First-principles data

InAs (P63/mmc, No. 194) was studied in LDA, where its unit cell volume equals 89.97 Å³, its number of formula units Z equals 2 and its volume per atom equals 22.49 Å³. Y2PdAuAl4 (Pm, No. 6) was studied in GGA-PBEsol, where its unit-cell volume (8 atoms) equals 149.9 Å³. Sc2O2S (P-3m1, No. 164) was studied in r²SCAN, where its cell volume V equals 68.05 Å³, its number of atoms in the cell equals 5 and its volume per atom equals 13.61 Å³. Within SevenNet-l3i5 (machine-learned potential), SrAuP (Cmc21, No. 36) is found to have a conventional cell volume of 299.3 Å³ and a number of formula units Z of 4. Cs2GeBr4 (Cmcm, No. 63) was studied in r²SCAN+rVV10, where its unit-cell volume equals 1074 Å³ and its number of atoms in the cell equals 28. Within r²SCAN, omega-Ti is found to have a cell volume V (3 atoms) of 50.94 Å³. Sr2NiAl2Ga (P-6m2, No. 187) was studied in BLYP, where its unit cell volume (Z = 1) equals 158.6 Å³ and its volume per atom equals 26.44 Å³. Within r²SCAN, zinc-blende FeN (F-43m) is found to have a unit cell volume of 74.54 Å³ and a number of atoms in the cell of 8. Li2Mn3O6 (P-1, No. 2) was studied in PBE+U, where its unit cell volume (11 atoms) equals 113.0 Å³. Within HSE, LaAu2Ga2 (I4/mmm, No. 139) is found to have a conventional cell volume (Z = 2) of 210.0 Å³. Ba2AuAs (Fm-3m, No. 225) was studied in GGA-PBEsol, where its unit cell volume equals 481.5 Å³ and its number of formula units Z equals 4. Rb3CrF7 (P4/mbm) was studied in PBE+U, where its cell volume V (22 atoms) equals 408.8 Å³ and its volume per atom equals 18.58 Å³. Pb2Si4CGe5 (P3m1, No. 156) was studied in rVV10, where its unit cell volume equals 273.3 Å³ and its number of atoms in the cell equals 12. HfZrCN (R3m, No. 160) was studied in GGA-PBEsol, where its unit cell volume (hexagonal axes) equals 289.5 Å³ and its number of atoms in the cell equals 24. Mg3Sc4Zr (P4/mmm, No. 123) was studied in MS-B86bl, where its unit cell volume (Z = 1) equals 192.7 Å³. NaGa2PaBr8 (P2/m, No. 10) was studied in r²SCAN+rVV10, where its unit cell volume (12 atoms) equals 406.6 Å³. BiTe (Fm-3m) was studied in revTPSS, where its volume of the unit cell (Z = 4) equals 265.6 Å³. wolframite-type GaNbO4 was studied in r²SCAN+rVV10, where its cell volume equals 126.3 Å³ and its number of formula units Z equals 2. Cd3PAs (Cmme, No. 67) was studied in GGA-PBEsol, where its volume of the conventional unit cell (Z = 4) equals 486.3 Å³. Within r²SCAN, Li2PbGeS4 (I-42m, No. 121) is found to have a conventional cell volume (Z = 2) of 334.9 Å³. Within GGA-PBEsol, Sn6C5Ge (R3, No. 146) is found to have a unit cell volume (hexagonal axes, 36 atoms) of 632.6 Å³. Ti2SeS (Pmm2, No. 25) was studied in SevenNet-l3i5 (machine-learned potential), where its unit cell volume equals 65.57 Å³ and its number of formula units Z equals 1. Nb3Si5C8 (P3m1, No. 156) was studied in GGA-PBEsol, where its cell volume V equals 187.7 Å³, its number of atoms in the cell equals 16 and its volume per atom equals 11.73 Å³. Within WC, La2NTe (P4/nmm) is found to have a volume of the unit cell of 207.8 Å³, a number of formula units Z of 2 and a volume per atom of 25.98 Å³.